Calculations on 2H delafossite CuFeO2 with r²SCAN+U yield a shear modulus μ of 50 GPa and a Young's modulus of elasticity of 136 GPa.

With DFT-r2SCAN, we obtain for MgMn2Se3 (1 0 1) (Immm) (top layer MnSe, then MgSe) an outward displacement of the outermost Se atoms relative to the slab centre of 0.13 Å and an outward displacement of the outermost Mn atoms relative to the slab centre of -0.30 Å.

Calculations on Tl2ThCl6 (P21/c) with r²SCAN+rVV10 yield a formation enthalpy of -1.97 eV/atom.

With r²SCAN+rVV10, we obtain for Sr2CaSnS4 (P2/m) a C11 of 99.8 GPa, a C12 of 30.4 GPa, a C13 of 42.3 GPa, a C22 of 101 GPa, a C23 of 41.2 GPa and a C33 of 93.4 GPa.

Calculations on C28H40N4O4 (P-1) with r²SCAN+rVV10 yield a number of electrons in occupied 2p states per C atom of 2.8, a centroid of the occupied C 2p PDOS (E_VBM = 0) of -4.64 eV, a number of electrons in occupied 1s states per H atom of 0.7, a centroid of the occupied H 1s PDOS (E_VBM = 0) of -5.06 eV, a number of electrons in occupied 2p states per O atom of 4.7 and a centroid of the occupied O 2p PDOS (E_VBM = 0) of -2.49 eV.

Calculations on electrons in Na3AlAs2 (Ibam) with r²SCAN + spin-orbit coupling yield a Seebeck coefficient (1e+18 cm⁻³ doping, 300 K) of -278 uV/K, a Seebeck coefficient (1e+19 cm⁻³ doping, 300 K) of -116 uV/K and a Seebeck coefficient (1e+20 cm⁻³ doping, 300 K) of -75 uV/K.

Calculations on SmCdGa (P-62m) with DFT-r2SCAN yield an avg. Bader charge (Sm) of 1.40 e, an avg. Bader charge (Cd) of -0.36 e and an avg. Bader charge (Ga) of -1.04 e.

Calculations on n-type carriers in CdI2-type SiS2 (P-3m1) with r²SCAN + spin-orbit coupling yield a Seebeck coefficient (1e+18 cm⁻³ doping, 600 K) of -665 uV/K, a Seebeck coefficient (1e+19 cm⁻³ doping, 600 K) of -466 uV/K, a Seebeck coefficient (1e+20 cm⁻³ doping, 600 K) of -270 uV/K and a Seebeck coefficient (1e+21 cm⁻³ doping, 600 K) of -91 uV/K.